Computed values

| crystal | symmetry | system | theory | ZPL energy for hole capture by the 0 charge state [eV] | Franck–Condon shift for hole capture at charge 0 [eV] | mean phonon energy of the q → q + 1 hole-capture transition with q = 0 [meV] | lower limit of the Huang-Rhys parameter for hole capture at q = 0 | crossing-point barrier for nonradiative multiphonon hole capture by the center in charge state 0 [eV] | PL band maximum ħω_max for radiative capture of a VBM hole in charge state 0 [eV] |
|---|---|---|---|---|---|---|---|---|---|
| Cd3Ag2P10 | No. 160 | Va(P), on the 9b lattice site at 0.18, 0.82, 0.24 | r2SCAN with HSE06 band edges | 0.89 | 0.30 | 19 | 15.8 | 0.29 | 0.59 |